First-principles data

* cubic perovskite rubidium magnesium trifluoride (RbMgF3) [Pm-3m]: PET-MAD corrected by r2SCAN, by thermodynamic integration heat of fusion by a potential corrected by DFT 77.5 kJ/mol, change of volume on melting by a potential corrected by DFT 38.9 %, melting point 1114 K [observed: RbMgF3 (BaTiO3 type, P63/mmc): melting point = 1143 K]